First-principles data

GaSb (gallium antimonide) by PET-MAD-S 1.6 (machine-learned potential) → cell volume (8 atoms) 231.3 Å³, volume per atom 28.92 Å³
W3Ru2Al3 (No. 25) by PBE → volume of the conventional unit cell 119.3 Å³, number of formula units Z 1
Ta4Pt3S16 (No. 12) by r2SCAN+rVV10 → cell volume (Z = 2) 890.6 Å³
Zr2PbC MAX phase by BEEF-vdW → unit-cell volume 151.7 Å³, number of atoms in the cell 8, volume per atom 18.96 Å³
BaSr2In (No. 99) by r²SCAN → unit cell volume 189.8 Å³, number of atoms in the cell 4
Sc2BiTe (No. 166) by PET-MAD-S 1.6 (machine-learned potential) → unit cell volume (hexagonal axes, 12 atoms) 316.1 Å³
Ge2Si (Cmcm) by PBE → cell volume (24 atoms) 543.8 Å³
BaEuAg2Cu2Ge4 (No. 21) by PBEsol → volume of the unit cell (Z = 2) 394.5 Å³
SnMo2VS8 (No. 187) by PBE+D3(BJ) → unit cell volume (Z = 1) 218.0 Å³
Na3AsSe4 (No. 114) by PET-MAD-S 1.6+D3(BJ) (machine-learned potential) → volume of the unit cell 383.5 Å³, number of formula units Z 2
Cs4IBr3 (No. 221) by PBE → unit cell volume 426.6 Å³, number of formula units Z 1
zinc-blende silicon carbide by AM05 → unit cell volume 82.72 Å³, number of formula units Z 4
AgCu7 (No. 225) by GFN1-xTB (tight binding) → volume of the unit cell 466.1 Å³, number of formula units Z 4
Sn2Sb2O5 (No. 64) by r2SCAN+rVV10 → unit cell volume 656.3 Å³, number of atoms in the cell 36
RbGaTe2 (No. 140) by r²SCAN → unit cell volume 556.8 Å³, number of atoms in the cell 16, volume per atom 34.80 Å³
ZrSn2PtSe8 (No. 12) by WC → unit-cell volume 620.1 Å³, number of formula units Z 2
CrFePtPd (No. 25) by SevenNet-0 (machine-learned potential) → cell volume 54.82 Å³, number of formula units Z 1
AcGaF6 (R-3m) by r²SCAN → unit cell volume (hexagonal axes, Z = 3) 306.7 Å³, volume per atom 12.78 Å³
YPdCdGe2 (F222) by AM05 → conventional cell volume (20 atoms) 380.2 Å³
Sn(OH)Br (P31) by r2SCAN+rVV10 → volume of the unit cell 280.4 Å³, number of atoms in the cell 12
LaRhGa (P4/nmm) by r²SCAN → unit-cell volume (Z = 2) 135.1 Å³, volume per atom 22.51 Å³
Cu2CdGeSeS3 (No. 8) by r²SCAN → volume of the conventional unit cell (Z = 2) 328.6 Å³
WMoGeSi3 (No. 38) by PBE → cell volume V 168.7 Å³, number of atoms in the cell 12, volume per atom 14.06 Å³
CdS (P42/mnm) by PET-MAD-S 1.6 (machine-learned potential) → unit-cell volume (8 atoms) 212.3 Å³, volume per atom 26.54 Å³